{"formula": "tetragonal Ca3Re2O7", "sg": "#139", "xc": "r2SCAN", "volume of the conventional unit cell (24 atoms) [Å³]": 298.7, "volume per atom [Å³]": 12.45}
{"formula": "InSi6", "sg": "Cmmm", "xc": "r2SCAN", "cell volume V (154 atoms) [Å³]": 3252}
{"formula": "SrAg3Si", "sg": "P4/nmm", "xc": "r2SCAN", "volume of the conventional unit cell (10 atoms) [Å³]": 217.1}
{"formula": "cubic LaV2Al20", "sg": "#227", "xc": "rVV10", "volume of the conventional unit cell (Z = 8) [Å³]": 3106}
{"formula": "tetragonal Ga2SSe2", "sg": "#109", "xc": "PBEsol", "unit-cell volume [Å³]": 543.1, "number of formula units Z": 4}
{"formula": "trigonal MgAlCH", "sg": "#156", "xc": "r2SCAN", "conventional cell volume [Å³]": 45.52, "number of formula units Z": 1}
{"formula": "rhombohedral KAl3(SO4)2(OH)6", "sg": "#166", "xc": "BLYP", "unit cell volume (hexagonal axes) [Å³]": 794.8, "number of formula units Z": 3}
{"formula": "In5SnSb3Te", "sg": "P1", "xc": "PBEsol", "unit cell volume (10 atoms) [Å³]": 351.3}
{"formula": "monoclinic Ag3Sn4Se8", "sg": "#12", "xc": "r²SCAN+rVV10", "volume of the unit cell (30 atoms) [Å³]": 718.5, "volume per atom [Å³]": 23.95}
{"formula": "orthorhombic NaLi5S3", "sg": "#44", "xc": "PBEsol", "unit cell volume (Z = 2) [Å³]": 297.3}
{"formula": "orthorhombic ScHfIr2", "sg": "#65", "xc": "optB88-vdW", "conventional cell volume (8 atoms) [Å³]": 137.4}
{"formula": "hexagonal AlBN2", "sg": "#187", "xc": "LDA", "volume of the conventional unit cell (4 atoms) [Å³]": 47.62, "volume per atom [Å³]": 11.91}
{"formula": "chalcopyrite MgSnP2", "xc": "r²SCAN+rVV10", "unit-cell volume (16 atoms) [Å³]": 397.0}
{"formula": "cubic Cd4TeSe3", "sg": "#215", "xc": "MACE-MPA-0 (machine-learned potential)", "cell volume V [Å³]": 254.4, "number of atoms in the cell": 8}
{"formula": "ThTaC2", "sg": "Pnma", "xc": "r2SCAN", "unit cell volume (Z = 4) [Å³]": 239.5}
{"formula": "monoclinic Ti2Nb3N5", "sg": "#12", "xc": "PET-MAD-S 1.6 (machine-learned potential)", "conventional cell volume [Å³]": 205.0, "number of atoms in the cell": 20}
{"formula": "tetragonal LaYAl2O6", "sg": "#123", "xc": "SevenNet-0 (machine-learned potential)", "unit cell volume (Z = 1) [Å³]": 106.7}
{"formula": "Sc5O6", "sg": "C2/m", "xc": "r2SCAN", "unit cell volume (22 atoms) [Å³]": 254.5}
{"formula": "orthorhombic Mg2InSc3Cu6", "sg": "#71", "xc": "PBEsol", "unit cell volume (Z = 2) [Å³]": 376.8, "volume per atom [Å³]": 15.70}
{"formula": "Cu2Pt4SiB2S10", "sg": "P2221", "xc": "r2SCAN", "unit cell volume (38 atoms) [Å³]": 644.9}
{"formula": "rhombohedral Ga2S3", "sg": "#167", "xc": "LDA", "conventional cell volume (hexagonal axes, Z = 6) [Å³]": 528.6}
{"formula": "orthorhombic PbAl2O5", "sg": "#63", "xc": "r2SCAN", "unit cell volume [Å³]": 370.9, "number of formula units Z": 4}
{"formula": "hexagonal WN", "sg": "#187", "xc": "MS2", "unit-cell volume [Å³]": 20.14, "number of formula units Z": 1}
{"formula": "MnPt2B", "sg": "Cmcm", "xc": "r2SCAN", "unit cell volume [Å³]": 214.7, "number of atoms in the cell": 16}
{"formula": "hexagonal RhB", "sg": "#187", "xc": "PBEsol", "unit-cell volume (Z = 1) [Å³]": 20.45}
{"formula": "LaTe3", "sg": "Cmcm", "xc": "r2SCAN", "cell volume (Z = 4) [Å³]": 533.8}
{"formula": "rhombohedral LiScPb2O6", "sg": "#146", "xc": "r2SCAN", "unit cell volume (hexagonal axes, 30 atoms) [Å³]": 378.2}
{"formula": "MnSbF8", "sg": "Cmcm", "xc": "r²SCAN+U+rVV10", "cell volume V (Z = 4) [Å³]": 559.6}
{"formula": "WMo", "sg": "Cmmm", "xc": "WC", "conventional cell volume [Å³]": 62.75, "number of atoms in the cell": 4}
{"formula": "SrRuP", "sg": "P4/nmm", "xc": "r²SCAN+SOC", "conventional cell volume [Å³]": 146.6, "number of atoms in the cell": 6}
{"formula": "trigonal AuInSSe", "sg": "#156", "xc": "LDA", "unit cell volume (Z = 1) [Å³]": 99.27}
{"formula": "cubic ScZrCo4", "sg": "#216", "xc": "r2SCAN", "volume of the conventional unit cell (Z = 4) [Å³]": 315.3}